DFT results

DFT (r2SCAN) predicts that a small electron polaron in YSc3Se6 (P21/m) (remark: no self-trapped carrier was found) has a trapping energy of 0.00 eV.